Calculated properties

We ran r2SCAN+U+rVV10 on Cl2Cu3O6Te2 (space group C2/m) and found that its nearest neighbours (Te–O) is 1.84 Å, its nearest neighbours (Cu–O) is 1.90 Å and its nearest neighbours (Cu–Cl) is 2.30 Å.
We ran r2SCAN+rVV10 on C24H16Mo3N4O9 (space group C2) and found that its electron mass (at 13° from c) is 17 m_e, its electron mass (along b) is 32 m_e and its electron mass (at 13° from the normal to the bc plane) is 39 m_e.
We ran r2SCAN+rVV10 on Tl2YGaCl6 (space group R-3) and found that its energy above hull is 90 meV/atom, its cohesive energy is 3.71 eV/atom, its density is 4.35 g/cm³ and its formation energy with spin-orbit coupling is -1.675 eV/atom.
We ran r2SCAN on Ni2Fe (space group P2/m) (+1.8% shear strain between [010] and [001]) and found that its density of states within about 0.2 eV of the Fermi level is 0.751 states/eV per atom, its spin polarisation near the Fermi level is -64.67 % and its largest spin moment on one atom is 2.936 μB.
We ran r2SCAN on Al6ErFe6 (space group Immm) and found that its volume is 14.1 Å³ per atom.
When RaMg2As2 (space group P-3m1) is calculated with r2SCAN+rVV10, the mean Bader charge (Ra) is 1.36 e, the mean Bader charge (Mg) is 1.58 e and the mean Bader charge (As) is -2.26 e.
When Mn2NiPd6 (space group Fmmm) is calculated with r2SCAN, the plasma frequency is 3.57 eV, the rms Fermi velocity is 3.13 ×10⁵ m/s, the resistivity times mean free path is 14.6 ×10⁻¹⁶ Ω m², the lowest plasma frequency is 3.17 eV, the highest plasma frequency is 3.89 eV and the resistivity times mean free path along best axis is 12.2 ×10⁻¹⁶ Ω m².
We ran r2SCAN on PdGa3Sn (space group P21/m) and found that its states at the Fermi level per eV per atom of its element (Pd 4d) is 0.18, its states at the Fermi level per eV per atom of its element (Ga 4s) is 0.099, its states at the Fermi level per eV per atom of its element (Ga 4p) is 0.19, its states at the Fermi level per eV per atom of its element (Sn 5s) is 0.099 and its states at the Fermi level per eV per atom of its element (Sn 5p) is 0.32.
When amorphous Hf80La20 oxide is calculated with r2SCAN+rVV10 (remark: a learned potential made the glass), the mean Born charge (Hf) is 4.92 e, the mean Born charge (La) is 4.28 e and the mean Born charge (O) is -2.52 e.
We ran r2SCAN on Mg2YZn4 (space group Immm) and found that its interband ε2 (0.5 eV) is 76, its interband ε2 (0.75 eV) is 70, its interband ε2 (1 eV) is 45, its interband ε2 (1.25 eV) is 37, its interband ε2 (1.5 eV) is 29 and its interband ε2 (2 eV) is 17.
When Cu2Sc2Y (space group Cmcm) is calculated with r2SCAN, the electrons outside the atoms per formula unit is 0.24.
We ran PET-OMAD-S (machine-learned potential) on Li3SbSe4 (space group I-42m) and found that its lowest optical phonon at the zone centre (negative if imaginary) is 47.76 cm⁻¹.
We ran r2SCAN-L on Co8Fe4GaSi3 (space group Pm-3m) and found that its magnetic moment is 1.42 μB per atom.
When F5LiU (space group I41/a) is calculated with r2SCAN+U, the sizes of spin moments (with spin-orbit coupling, U) is 1.60 μB and the net spin moment (with spin-orbit coupling) is 1.90 μB per formula unit.
When AsGa3InP3 (space group Amm2) is calculated with MS2, the calculated band gap is 0.93 eV.
When Mg3S2SeTe3Zn3 (space group Cm) (+1% uniaxial strain along [010]) is calculated with PBEsol, the lowest optical phonon at the zone centre (negative if imaginary) is 34.94 cm⁻¹, the mean electronic relative permittivity is 6.415 and the long-wavelength refractive index (mean over directions) is 2.533.
We ran HSE06 on LaNO2Ti (space group I212121) and found that its calculated band gap is 2.29 eV.
When GeRh3V2 (space group Cmmm) is calculated with r2SCAN, the plasma frequency is 2.95 eV, the rms Fermi velocity is 3.22 ×10⁵ m/s, the resistivity times mean free path is 19.7 ×10⁻¹⁶ Ω m², the lowest plasma frequency is 1.92 eV, the highest plasma frequency is 3.57 eV and the resistivity times mean free path along best axis is 15.2 ×10⁻¹⁶ Ω m².
We ran r2SCAN on AlCuPtRh (space group F-43m) and found that its formation energy is -0.70 eV per atom.
We ran r2SCAN on K8Na3Tl13 (space group R-3m) and found that its nearest neighbours (Na–Tl) is 3.16 Å, its nearest neighbours (Tl–Tl) is 3.24 Å and its nearest neighbours (K–Tl) is 3.57 Å.
When ScCrO3 (space group P213) is calculated with r2SCAN+U, the nearest neighbours (Cr–O) is 2.01 Å and the nearest neighbours (Sc–O) is 2.05 Å.
We ran r2SCAN+U on CoF4Zn (space group P21/c) and found that its energy above hull is 0.0 meV/atom and its density is 4.77 g/cm³.
We ran r2SCAN on Au2Ga2Mg (space group P63/mmc) and found that its shear modulus is 8.6 GPa, its Young's modulus is 24.9 GPa, its Poisson ratio is 0.45, its density is 9.44 g/cm³, its hydrostatic bulk modulus is 87.4 GPa and its universal anisotropy index is 2.7.
When Au8MgZn2 (space group C2/m) is calculated with SOGGA11, the formation energy is -0.26 eV per atom.